Compound; Space group; Functional; Unscreened plasma energy of free electrons [eV]; Least unscreened plasma energy over polarisations [eV]; Lowest plasmon [eV]; Sunlight absorbed by an opaque piece [%]; Daylight through a 10 nm film [%]; Width of hyperbolic range [eV]
Ti₅Si₂P₂; Cmce, orthorhombic; r2SCAN; 2.02; 1.73; 19.37; 46; 31; 0.00